Simulation summary

Q: What does DFT (r2SCAN) give for Al15WO24 (space group R32, rhombohedral)?
A: The net magnetic moment is 0.00 μB per formula unit.

Q: What does DFT-PBEsol give for MnPdCoNi5 (space group Pmm2, orthorhombic) (remark: another spin order may be lower)?
A: The net magnetic moment is 8.00 μB per formula unit.

Task: estimate the r2SCAN+rVV10 result for Na2Ga2SiS6 (space group Fdd2, orthorhombic).
Answer: net magnetic moment 0.00 μB per formula unit

Task: estimate the hybrid DFT (HSE06) result for MgLa2FeO6 (space group R-3, rhombohedral) (remark: another spin order may be lower).
Answer: net magnetic moment 2.0 μB per formula unit

Q: What does DFT (LDA) give for MnFe2Ni8 (space group C2/m) (remark: another spin order may be lower)?
A: The net magnetic moment is 12.65 μB per formula unit.

Q: What does r2SCAN+U give for A-site-ordered perovskite YCu3Mn4O12 (space group Im-3, cubic)?
A: The net magnetic moment is 10.0 μB per formula unit.

Q: What does r2SCAN+rVV10 give for Cs3Ag4C16Cl7 (space group Pm, monoclinic)?
A: The net magnetic moment is 0.00 μB per formula unit.

Q: What does DFT (r2SCAN) give for Ni2In-type MnPtGa?
A: The net magnetic moment is 4.09 μB per formula unit.